[r2SCAN+D3(BJ)-ATM] Lu5TiZn6 (space group Immm): unit cell volume = 468.7 Å³, number of atoms in the cell = 24
[r2SCAN meta-GGA] Na3TbHg2Pb2 (space group Fmm2): unit cell volume = 825.6 Å³, number of atoms in the cell = 32
[r2SCAN+U] Fe2BP3O12 (space group P63/m): unit cell volume (Z = 2) = 416.2 Å³
[DFT (PBEsol)] Co3IrNi2 (space group P2/m): unit cell volume = 66.94 Å³, number of atoms in the cell = 6, volume per atom = 11.16 Å³
[DFT (PBEsol)] Ga2Al2B2AsP5 (space group C2) (remark: doubtful: it relaxed to a cell whose proportions differ from the given one's by over 8%): unit cell volume = 419.3 Å³, number of atoms in the cell = 24
[r2SCAN+D3(BJ)] BiI (space group F-43m): unit cell volume (8 atoms) = 414.0 Å³, volume per atom = 51.75 Å³
[r2SCAN meta-GGA] Y2Rh2In (space group P4/mbm): unit cell volume (Z = 2) = 210.8 Å³
[r2SCAN meta-GGA] Cs2PdCl2F3 (space group P4/mmm): unit cell volume (Z = 2) = 431.7 Å³, volume per atom = 26.98 Å³
[r2SCAN meta-GGA] Mo4Fe2C (space group Fd-3m): unit cell volume = 1459 Å³, number of formula units Z = 16, volume per atom = 13.03 Å³
[r2SCAN meta-GGA] La2Ag3Ga4Al (space group P-4m2): unit cell volume (10 atoms) = 209.3 Å³
[DFT (PBE)] AuNiSn2 (space group P-3m1): unit cell volume = 80.72 Å³, number of formula units Z = 1
[vdW-DF3-opt2] Bi2Te2Se (space group C2/m): unit cell volume (10 atoms) = 325.8 Å³
[r2SCAN+D4] YBi2O3Cl3 (space group P21/m): unit cell volume = 331.4 Å³, number of atoms in the cell = 18
[MACE-MPA-0 (machine-learned potential)] Mg4BiSbP2O12 (space group Amm2): unit cell volume = 507.0 Å³, number of formula units Z = 2, volume per atom = 12.67 Å³
[HSE06 hybrid DFT] Zn2I3Br (space group Cmc21): unit cell volume = 971.0 Å³, number of formula units Z = 4
[r2SCAN+rVV10] Ag2HgSiSe3S (space group Cm): unit cell volume = 387.8 Å³, number of atoms in the cell = 16, volume per atom = 24.24 Å³
[AM05] Ag2ZnPbS4 (space group I-4): unit cell volume (16 atoms) = 372.6 Å³
[r2SCAN+U] AlCr2WO8 (space group Imm2): unit cell volume (Z = 2) = 237.8 Å³
[DFT (PBEsol)] TiRu2P2 (space group I4/mmm): unit cell volume = 139.3 Å³, number of formula units Z = 2
[DFT-LDA] MgNa2SnS4 (space group I-4): unit cell volume = 380.1 Å³, number of atoms in the cell = 16, volume per atom = 23.76 Å³
[r2SCAN+rVV10] C18H10F4I2OS (space group P-1): unit cell volume (Z = 2) = 895.0 Å³, volume per atom = 12.43 Å³
[r2SCAN+rVV10] MgHgS2 (space group I-42d): unit cell volume (16 atoms) = 383.0 Å³, volume per atom = 23.94 Å³
[rVV10] gray arsenic (space group R-3m): unit cell volume (hexagonal axes) = 143.0 Å³, number of atoms in the cell = 6
[DFT (PBEsol)] GePbCSn (space group P-4m2): unit cell volume = 184.2 Å³, number of formula units Z = 2, volume per atom = 23.02 Å³
[DFT (PBEsol)] Cs2PbO3 (space group Cmc21): unit cell volume = 532.0 Å³, number of atoms in the cell = 24
[r2SCAN meta-GGA] YMnGaO5 (space group Pbam): unit cell volume = 348.2 Å³, number of atoms in the cell = 32, volume per atom = 10.88 Å³
[DFT (PBEsol)] B2 TiRu (space group Pm-3m): unit cell volume = 28.23 Å³, number of formula units Z = 1, volume per atom = 14.11 Å³
[r2SCAN meta-GGA] MgBeTe2 (space group I-42d): unit cell volume = 444.0 Å³, number of formula units Z = 4, volume per atom = 27.75 Å³
[r2SCAN meta-GGA] hexagonal YH3O3 (space group P63/m): unit cell volume = 120.1 Å³, number of formula units Z = 2
[DFT (PBEsol)] Au7Ni2 (space group P-31m): unit cell volume = 141.0 Å³, number of atoms in the cell = 9
[r2SCAN+rVV10] NaIn5Se8 (space group P-42m): unit cell volume (14 atoms) = 417.9 Å³
[DFT (PBEsol)] Ga6P3AsSb2 (space group P3m1): unit cell volume (Z = 1) = 278.8 Å³